r²SCAN run on barium yttrium manganese oxide BaYMn₂O₅ (P4/mmm, #123), (001) surface plane, outermost layer BaO, subsurface Mn and, on the other side, outermost layer Mn, subsurface 2 O finished: averaged surface energy E_surf = 0.89 J m⁻², mean tensile surface stress τ (in-plane average) = 1.8 N/m
r²SCAN run on intermetallic Ti₂Ni (Fd-3m, #227), (110) surface plane, outermost layer Ti₃Ni₂, subsurface Ti₂Ni and, on the other side, outermost layer Ti₂Ni, subsurface Ti finished: averaged surface energy E_surf = 2.18 J m⁻², mean tensile surface stress τ (in-plane average) = 1.4 N/m
r²SCAN run on ZrTaC2 (R-3m), (10-11) surface, ending in Zr over C and, on the other side, ending in C over Ta finished: averaged surface energy E_surf = 3.26 J m⁻², mean tensile surface stress τ (in-plane average) = 0.6 N/m
r²SCAN run on niobium vanadium sulfide Nb₃VS₆ (P6₃22, #182), (0001) surface plane, outermost layer V, subsurface 3 S and, on the other side, outermost layer 3 S, subsurface 3 Nb finished: averaged surface energy E_surf = 1.12 J m⁻², mean tensile surface stress τ (in-plane average) = -0.1 N/m